Simulation summary

crystal & symmetry & system & theory & remark & magnetization M [Bohr magnetons per atom] & experimental value \\
\hline
CaPtSbO₆ & P3̄1c & - & r²SCAN & - & 0.11 & - \\
NaZr2VF11 & C2/m & - & r2SCAN+U & - & 0.00 & - \\
CoIr2Ni3GeSi5 & Pmm2 & - & PBEsol & - & 0.04 & - \\
CaGdPd₄In₂ & P6̄m2 & - & r²SCAN & - & 0.00 & - \\
Sr₂MnSnO₆ & P4/mmm & - & r2SCAN+U & - & 0.00 & - \\
Fe₂As₃Te & Pm & - & r²SCAN & - & 0.01 & - \\
CoN & Fm-3m & - & HSE12s & - & 0.00 & - \\
Al3Ti3In2 & Amm2 & on the lattice of Mg3Ti3In2 & PBEsol & - & 0.05 & - \\
SrNi₂Fe(PO₄)₃ & Imma & - & r2SCAN+U & - & 0.00 & - \\
LiRuF₆ & P312 & biaxially strained by +3% in the (112̄0) plane & PBEsol & - & 0.38 & - \\
MgHg2ZnSe4 & I-4 & - & r²SCAN & - & 0.00 & - \\
RbTiBr3 & P63/mmc & -2.4% biaxial strain in the (11-20) plane, other dimensions held & HSE06 & doubtful: the k-mesh, or the interpolation on it, may be too coarse & 0.20 & - \\
PuO(AsO₄) & C2/c & - & r²SCAN & - & 0.00 & - \\
Cr₂TiTe₄ & C2/m & - & r2SCAN+rVV10 & - & 1.14 & - \\
Zr₉CoPd₉Pb₈Bi & P31m & - & r²SCAN & the magnetic order is undecided & 0.07 & - \\
Li2Al2CrO5 & C2/m & - & r2SCAN+U & - & 0.40 & - \\
PdNi₅ & C2/m & ferromagnetic & SOGGA & - & 0.58 & - \\
Heusler Co2HfSn & Fm-3m & - & r²SCAN & - & 0.50 & saturation moment per atom 0.393 μB (Heusler) \\
Sr2FeO3 & Immm & - & r2SCAN+U & - & 0.00 & - \\
Cu₂Mn₃V(PO₄)₆ & P1 & - & r2SCAN+U & - & 0.00 & - \\
Ti₄Fe₃Co & Im3̄m & - & r²SCAN & - & 0.14 & - \\
Sc₄N₃ & C2/c & - & r²SCAN & - & 0.00 & - \\
Mn11Ge8 & Pnma & - & r²SCAN & - & 1.72 & saturation moment per atom 0.029 μB (Mn11Cr8 type, ferromagnetic state above 150 K) \\
Cd₂GeSiP₄ & I4̄ & - & r²SCAN & - & 0.00 & - \\